Computed values

- AlMn₃B₄ (#47), -2% biaxial strain in the (001) plane: r²SCAN+rVV10 calculated band gap 0.00 eV
- Sc₇Au₈YS₁₆ (#6): r²SCANh calculated band gap 2.38 eV
- SnPb₃Se₄ (#166): GW (G₀W₀@r²SCAN) calculated band gap 0.43 eV
- TlTeS (#1): HSE12+SOC calculated band gap 1.78 eV
- Ga₂RhZr₂ (#127): DFT-r2SCAN calculated band gap 0.00 eV
- RbBiVI6 (P312): DFT-HSE06 calculated band gap 3.03 eV
- NiPtBi6 (C2/m): r²SCAN+rVV10 calculated band gap 0.00 eV
- PuBr₂ (#186): DFT-HSE06 calculated band gap 0.00 eV
- IrPCl₂ (#156): DFT-HSE06 calculated band gap 3.47 eV
- Cd₂MgBeTe₄ (#111), +0.8% biaxial strain in the (001) plane: DFT-HSE06 calculated band gap 2.33 eV
- BaSbSe₂F (#129): DFT-HSE06 calculated band gap 0.31 eV
- Ga₄Au₃NiCa₂ (#115), +1.2% biaxial strain in the (100) plane: HISS calculated band gap 0.00 eV
- Rb₂GeBr₂F₄ (#139): DFT-HSE06 calculated band gap 5.30 eV
- AlAgY (10-10) surface (#189), 12.4 Å film: DFT-HSE06 calculated band gap 0.00 eV
- RhLi₈O₆ (#148): DFT-r2SCAN calculated band gap 0.24 eV
- ordered PbSe₀.₅S₀.₂₅Te₀.₂₅ (#8), +2% uniaxial strain along [001]: DFT-PBEsol calculated band gap 0.17 eV